DFT results

A S-on-Bi antisite defect (SBi) in Bi2SSe2 in R3m (site 3a at 0 0 0.2) was studied in r2SCAN+rVV10 with HSE06 band edges, where its transition level above valence band (+1/-1) equals 0.53 eV and its transition level below conduction band (+1/-1) equals 0.59 eV. A S self-interstitial (S_i) in olivine-type Ca2S4Si was studied in r2SCAN with HSE06 band edges, where its transition level above valence band (+2/+1) equals 0.56 eV, its transition level below conduction band (+2/+1) equals 3.69 eV, its transition level above valence band (+1/0) equals 0.82 eV, its transition level below conduction band (+1/0) equals 3.43 eV, its transition level above valence band (0/-2) equals 2.60 eV and its transition level below conduction band (0/-2) equals 1.65 eV. Within DD-RSH-CAM, a missing Te atom (VTe) in B8 MgTe (remark: further charges may be stable) is found to have a transition level above valence band (+2/+1) of 1.54 eV and a transition level below conduction band (+2/+1) of 0.13 eV. Within r2SCAN+rVV10 with HSE06 band edges, a missing I atom (VI) in HfI4 in C2/c (site 8f at 0.05 0.37 0.12) is found to have a transition level above valence band (+1/0) of 1.89 eV, a transition level below conduction band (+1/0) of 0.97 eV, a transition level above valence band (0/-1) of 2.61 eV and a transition level below conduction band (0/-1) of 0.26 eV. A missing Sn atom (VSn) in CuLa3Se7Sn in P63 was studied in HSE06 hybrid DFT, where its transition level above valence band (+2/+1) equals 0.67 eV, its transition level below conduction band (+2/+1) equals 1.51 eV, its transition level above valence band (+1/0) equals 0.90 eV, its transition level below conduction band (+1/0) equals 1.28 eV, its transition level above valence band (0/-2) equals 1.18 eV and its transition level below conduction band (0/-2) equals 1.00 eV. Interstitial H in Li8TaNb7O24 in R3 was studied in r2SCAN with HSE06 band edges, where its transition level above valence band (+1/0) equals 4.31 eV and its transition level below conduction band (+1/0) equals 0.73 eV. A missing Ba atom (VBa) in AsBaLi in P-6m2 was studied in HSE06 hybrid DFT (remark: further charges may be stable), where its transition level above valence band (+2/-2) equals 0.15 eV and its transition level below conduction band (+2/-2) equals 1.07 eV. Cl on the O site (ClO) in C18H15CrNO3 in P-1 (site 2i at 0.41 0.1 0.03) was studied in DD-RSH-CAM, where its transition level above valence band (+1/0) equals 2.29 eV, its transition level below conduction band (+1/0) equals 3.47 eV, its transition level above valence band (0/-1) equals 5.01 eV and its transition level below conduction band (0/-1) equals 0.75 eV. Within r2SCAN with HSE06 band edges, Si on the P site (SiP) in α-FeP4 in P21/c (site 4e at 0.49 0.22 0.97) is found to have a transition level above valence band (0/-1) of 0.79 eV and a transition level below conduction band (0/-1) of 1.26 eV. A Bi-on-Nd antisite defect (BiNd) in Bi2BrNdO4 in P4/mmm was studied in DD-RSH-CAM (remark: further charges may be stable; 4f levels left out), where its transition level above valence band (+2/0) equals 0.70 eV and its transition level below conduction band (+2/0) equals 1.97 eV. Al on Zr's site in Zr3O3N2 in Cmcm (site 4c at 0 0.19 0.25) was studied in r2SCAN with HSE06 band edges (remark: further charges may be stable), where its transition level above valence band (0/-1) equals 0.66 eV and its transition level below conduction band (0/-1) equals 3.42 eV. A missing C atom (VC) in C3CoN3Sr3 in P63/m was studied in r2SCAN with HSE06 band edges, where its transition level above valence band (+1/0) equals 0.48 eV, its transition level below conduction band (+1/0) equals 1.21 eV, its transition level above valence band (0/-1) equals 0.84 eV, its transition level below conduction band (0/-1) equals 0.85 eV, its transition level above valence band (-1/-2) equals 1.52 eV and its transition level below conduction band (-1/-2) equals 0.17 eV.